DFT results

* Ir1 O12 Sc6 (No. 148): r2SCAN Curie-Weiss temperature θ_CW -27 K
* cubic Rb2SnI6: r2SCAN+rVV10 V_zz at the Rb nucleus 0.00 ×10²¹ V/m², V_zz at the Sn nucleus 0.00 ×10²¹ V/m², V_zz at the I nucleus 55.1 ×10²¹ V/m², EFG asymmetry parameter η at the I site 0.00, absolute value of the nuclear quadrupole coupling constant of iodine 917 MHz, max. NQR freq. (I) 275 MHz
* Y4CoRh5Sn4 (Pm): PET-OMat-S (machine-learned potential) bulk elastic modulus 107 GPa
* Au4 Ga3 Sb1 Sr2 (No. 115): r2SCAN ω_p 4.63 eV, rms electron group velocity at E_F 6.33 ×10⁵ m/s, product of electrical resistivity ρ and carrier mean free path λ 15.7 ×10⁻¹⁶ Ω m², ω_p,min 2.95 eV, max. plasma freq. 5.27 eV, ρλ along the most favorable axis 12.0 ×10⁻¹⁶ Ω m²
* hexagonal La2O3 (P-3m1), Y on La's site next to interstitial O: HSE06 (remark: shallow levels aren't counted) maximum stable charge 2 e, minimum stable charge -2 e
* weberite-type Ag2Te2O7, -0.75% biaxial strain in the (001) plane: MACE-MPA-0 (machine-learned potential) mean atomic volume 13 Å³/atom
* C1 Si1 (No. 186), C(1s) photoemission peak, reference: graphite, in space group 194: r2SCAN BE relative to the VBM 281.58 eV, binding energy shift ΔE_B -2.82 eV, initial-state contribution to the core-level shift -2.68 eV, screening contribution to ΔE_B -0.14 eV
* Ag1 Ca1 Sb1 Sr1 (No. 216): PET-OMAD-S (machine-learned potential) lowest zone-center optical phonon frequency (negative if imaginary) 62.33 cm^-1